Calculated properties

## TlPb2 [P6/mmm]
revPBE results
conventional cell volume (Z = 1): 98.98 Å³

## Tl2S3 [P3m1]
r²SCAN results
cell volume V (5 atoms): 131.8 Å³

## Y4Al4Ge3Si [Amm2]
LDA results
cell volume V: 457.2 Å³
number of formula units Z: 2
volume per atom: 19.05 Å³

## Rb2B9C2N7 [Cmcm]
r²SCAN results
unit cell volume (80 atoms): 1156 Å³